Calculations on SiSe (space group Cmc21) with HSE06+D3 yield a lattice thermal conductivity along the a axis at room temperature from the Boltzmann transport equation with HSE06 of 17.41 W m-1 K-1, a κ_L along b at room temperature (BTE, HSE06) of 1.67 W m-1 K-1, a lattice thermal conductivity along the c axis at room temperature (BTE, HSE06) of 14.20 W m-1 K-1, a Γ_4ph/Γ_total of heat-carrying modes (300 K, BTE, HSE06) of 17.7 %, a lattice thermal conductivity (LTC) along the highest-LTC direction, HSE06-BTE, 300 K of 17.41 W m-1 K-1 and a Λ at κ_cum/κ_L = 0.5 (HSE06 phonon BTE, 300 K) of 25.8 nm. Calculations on Co2BeO4 (space group P63mc) with hybrid DFT (HSE06) yield a lattice thermal conductivity along the a axis at room temperature from the Boltzmann transport equation with HSE06 of 57.57 W m-1 K-1, a κ_L along b at room temperature (BTE, HSE06) of 57.57 W m-1 K-1, a lattice thermal conductivity along the c axis at room temperature (BTE, HSE06) of 58.27 W m-1 K-1, a Λ at κ_cum/κ_L = 0.5 (HSE06 phonon BTE, 300 K) of 133.3 nm, an orientation-averaged phonon thermal conductivity at room temperature excluding phonon-isotope scattering (BTE with the HSE06 hybrid functional) of 58.20 W m-1 K-1 and a Γ_4ph/Γ_total of heat-carrying modes (300 K, BTE, HSE06) of 1.2 %. Calculations on Bi2NdO4Cl (space group P4/mmm) with hybrid DFT (HSE06) yield a lattice thermal conductivity along the a axis at room temperature from the Boltzmann transport equation with HSE06 of 6.54 W m-1 K-1, a κ_L along b at room temperature (BTE, HSE06) of 6.54 W m-1 K-1, a lattice thermal conductivity along the c axis at room temperature (BTE, HSE06) of 0.77 W m-1 K-1, a Λ at κ_cum/κ_L = 0.5 (HSE06 phonon BTE, 300 K) of 18.5 nm, an orientation-averaged phonon thermal conductivity at room temperature excluding phonon-isotope scattering (BTE with the HSE06 hybrid functional) of 4.64 W m-1 K-1 and a Γ_4ph/Γ_total of heat-carrying modes (300 K, BTE, HSE06) of 15.2 %. Calculations on Ca2SiO4 (space group P-3m1) with hybrid DFT (HSE06) yield a lattice thermal conductivity along the a axis at room temperature from the Boltzmann transport equation with HSE06 of 2.79 W m-1 K-1, a κ_L along b at room temperature (BTE, HSE06) of 2.79 W m-1 K-1, a lattice thermal conductivity along the c axis at room temperature (BTE, HSE06) of 6.17 W m-1 K-1, a Λ at κ_cum/κ_L = 0.5 (HSE06 phonon BTE, 300 K) of 8.0 nm, an orientation-averaged phonon thermal conductivity at room temperature excluding phonon-isotope scattering (BTE with the HSE06 hybrid functional) of 3.98 W m-1 K-1 and a Γ_4ph/Γ_total of heat-carrying modes (300 K, BTE, HSE06) of 14.7 %. Calculations on Al3CoO6 (space group R3) with hybrid DFT (HSE06) yield a lattice thermal conductivity along the a axis at room temperature from the Boltzmann transport equation with HSE06 of 35.65 W m-1 K-1, a κ_L along b at room temperature (BTE, HSE06) of 35.65 W m-1 K-1, a lattice thermal conductivity along the c axis at room temperature (BTE, HSE06) of 38.12 W m-1 K-1, a Λ at κ_cum/κ_L = 0.5 (HSE06 phonon BTE, 300 K) of 74.3 nm, an orientation-averaged phonon thermal conductivity at room temperature excluding phonon-isotope scattering (BTE with the HSE06 hybrid functional) of 36.51 W m-1 K-1 and a Γ_4ph/Γ_total of heat-carrying modes (300 K, BTE, HSE06) of 1.9 %.